Simulation summary

formula & symmetry & case & method & remark & result \\
\hline
cubic MgCd3Te4 & P-43m, No. 215 & indium at the cadmium position (InCd) & HSE06 & further charges may be stable & (0/1+) CTL above the VBM 1.98 eV; (0/1+) CTL below the CBM 0.02 eV \\
triclinic Lu5GaS9 & P-1, No. 2 & gallium-on-sulfur antisite defect (GaS), 2i position, fractional coordinates 0.35, 0.68, 0.28 & DD-RSH-CAM & further charges may be stable & (2+/3+) CTL above the VBM 1.43 eV; (2+/3+) CTL below the CBM 1.87 eV; (1+/2+) CTL above the VBM 1.73 eV; (1+/2+) CTL below the CBM 1.57 eV; (1−/1+) CTL above the VBM 2.91 eV; (1−/1+) CTL below the CBM 0.40 eV \\
NaLuS2 & R-3m & P on S's site & HSE06 & further charges may be stable & (1+/3+) CTL above the VBM 0.52 eV; (1+/3+) CTL below the CBM 2.76 eV; (0/1+) CTL above the VBM 0.82 eV; (0/1+) CTL below the CBM 2.46 eV; (1−/0) CTL above the VBM 1.15 eV; (1−/0) CTL below the CBM 2.13 eV \\
polar orthorhombic hafnium oxide & Pca21, No. 29 & complex formed by yttrium at the hafnium position and lanthanum at the hafnium position (YHf–LaHf) & PBE0 & - & (2−/0) CTL above the VBM 1.48 eV \\
trigonal Mg2Ga2SeS4 & P-3m1, No. 164 & zinc at the gallium position (ZnGa) & r²SCAN+rVV10 with HSE06 band edges & - & (1−/0) CTL above the VBM 0.16 eV; (1−/0) CTL below the CBM 1.18 eV \\
zincblende indium arsenide & - & interstitial sodium atom (Na_i) & HSE06 & - & (0/1+) CTL above the VBM 0.43 eV; (0/1+) CTL below the CBM 0.00 eV \\
rhombohedral K4BeP2 & R-3m, No. 166 & oxygen at the phosphorus position (OP) & r²SCAN+rVV10 with HSE06 band edges & - & (0/1+) CTL above the VBM 1.52 eV; (0/1+) CTL below the CBM 0.36 eV \\
non-crystalline Si40N40O20 (at.%) & - & interstitial sodium atom (Na_i), site average & r2SCAN & the same calculation in HSE06 failed its lab check in oxides; a learned potential made the glass & (0/1+) CTL above the VBM 2.82 eV \\
monoclinic La2Ti3O9 & C2/m, No. 12 & oxygen vacancy defect (VO), on the 2c site with fractional coordinates (0, 0, 0.5) & HSE06 & further charges may be stable; The perfect crystal gains by a distortion that a defect or a carrier set off in another calculation, so it is probably unstable at 0 K, and these numbers are for the undistorted form & (1+/2+) CTL above the VBM 3.56 eV; (1+/2+) CTL below the CBM 0.00 eV; (0/1+) CTL above the VBM 3.56 eV; (0/1+) CTL below the CBM 0.00 eV \\
monoclinic ZnInGeAs3 & Cm, No. 8 & zinc vacancy defect (VZn) & r²SCAN+rVV10 with HSE06 band edges & further charges may be stable & (2−/1−) CTL above the VBM 0.09 eV; (2−/1−) CTL below the CBM 0.21 eV \\
tetragonal Cd2GeSiAs4 & I-4, No. 82 & lithium at the cadmium position (LiCd), on the 2c site with fractional coordinates (0, 0.5, 0.25) & r²SCAN+rVV10 with HSE06 band edges & - & (1−/0) CTL above the VBM 0.02 eV; (1−/0) CTL below the CBM 0.99 eV \\
La2S3 & Pnma & P on S's site, site 4c at 0.15 0.25 0.78 & HSE06 & - & (1+/3+) CTL above the VBM 0.59 eV; (1+/3+) CTL below the CBM 1.14 eV \\